{"formula": "α-aluminum oxide", "case": "lithium substituting for aluminum", "xc": "HSE06 hybrid DFT", "net spin moment (charge 0) [μB]": 0, "net spin moment (charge -1) [μB]": 1, "net spin moment (charge -2) [μB]": 0}
{"formula": "diamond (carbon)", "case": "phosphorus substitutional", "xc": "HSE06 hybrid DFT", "net spin moment (charge +1) [μB]": 0, "net spin moment (charge 0) [μB]": 1}
{"formula": "zinc(II) oxide", "case": "indium–magnesium defect pair (In_Zn–Mg_Zn)", "xc": "HSE06 hybrid DFT", "net spin moment (charge +1) [μB]": 0}
{"formula": "cubic scandia", "case": "fluorine–magnesium defect pair (F_O–Mg_Sc)", "xc": "HSE06 hybrid DFT", "remark": "a level of F_O–Mg_Sc(-2) may be missing", "net spin moment (charge -2) [μB]": 0}
{"formula": "gallium(III) arsenide", "case": "boron–vacancy defect pair (B_Ga–Va_Ga)", "xc": "HSE06 hybrid DFT", "remark": "B_Ga–v_Ga can rearrange into a lower defect; another spin is within 0.1 eV", "net spin moment (charge 0) [μB]": 3}
{"formula": "wurtzite GaN", "sg": "P63mc", "case": "Li on Ga's site next to interstitial F", "xc": "HSE06 hybrid DFT", "remark": "Li_Ga–F_i can rearrange into a lower defect", "net spin moment (charge -1) [μB]": 0, "net spin moment (charge -2) [μB]": 1, "net spin moment (charge -3) [μB]": 0}
{"formula": "rutile stannic oxide", "case": "zinc–vacancy defect pair (Zn_Sn–Va_O)", "xc": "HSE06 hybrid DFT", "net spin moment (charge 0) [μB]": 0}
{"formula": "monoclinic hafnia", "case": "sulfur–scandium defect pair (S_O–Sc_Hf)", "xc": "HSE06 hybrid DFT", "remark": "S_O–Sc_Hf(+5) may not be converged; a level of S_O–Sc_Hf may be missing", "net spin moment (charge +5) [μB]": 0}
{"formula": "c-indium(III) oxide", "case": "zirconium–zirconium defect pair (Zr_In–Zr_In)", "xc": "HSE06 hybrid DFT", "net spin moment (charge +2) [μB]": 0}
{"formula": "zinc-blende ZnS", "case": "chlorine–sodium defect pair (Cl_S–Na_Zn)", "xc": "HSE06 hybrid DFT", "net spin moment (charge 0) [μB]": 0}
{"formula": "aluminum nitride", "case": "carbon–oxygen defect pair (C_N–O_N)", "xc": "HSE06 hybrid DFT", "net spin moment (charge +2) [μB]": 2, "net spin moment (charge +1) [μB]": 1, "net spin moment (charge 0) [μB]": 0, "net spin moment (charge -2) [μB]": 0}
{"formula": "A-type lanthana", "case": "silicon–oxygen defect pair (Si_La–O_i)", "xc": "HSE06 hybrid DFT", "remark": "the host may rearrange around Si_La–O_i(-3)", "net spin moment (charge -3) [μB]": 0}
{"formula": "β-gallium(III) oxide", "case": "zirconium–zirconium defect pair (Zr_Ga–Zr_Ga)", "xc": "HSE06 hybrid DFT", "net spin moment (charge +2) [μB]": 0}
{"formula": "4H-silicon carbide", "case": "chlorine–nitrogen defect pair (Cl_C–N_C)", "xc": "HSE06 hybrid DFT", "remark": "Cl_C–N_C(+4) may not be converged", "net spin moment (charge +4) [μB]": 0}